Computed values

formula, symmetry, case, functional, remark, E_f [eV/atom]
Fe(NO3)3·5H2O, "P-1, triclinic", -, r2SCAN+U+rVV10, -, -0.88
CuGdKO3, "C2/m, monoclinic", -, r²SCAN, -, -2.23
As4HfNi2Pd2TiZr, "Pm, monoclinic", -, r²SCAN, -, -0.82
As6Ca5Ga2, "Pbam, orthorhombic", -, HSE06, -, -1.05
Cu2GeO3, "Cc, monoclinic", -, optB88-vdW, -, -0.95
MgScTa, "I4mm, tetragonal", -, r²SCAN, -, 0.11
C11H11Cl4N3OPd, "P-1, triclinic", -, r2SCAN+rVV10, -, -0.29
Ba3LaO12Ti4, "Im-3m, cubic", -, r²SCAN, -, -3.46
CuAg2Al, I4/mmm, -, HSE06, doubtful: it relaxed to a cell whose proportions differ from the given one's by over 8%, -0.05
Ba2BiSb2, P4/mbm, -, r2SCAN+rVV10, -, -0.97
Zr0.938V0.062O2, P21/c, random alloy, r²SCAN, -, -3.65
BaSb, P-62m, -, optB86b-vdW, doubtful: it includes the strain energy of another functional's geometry, -1.03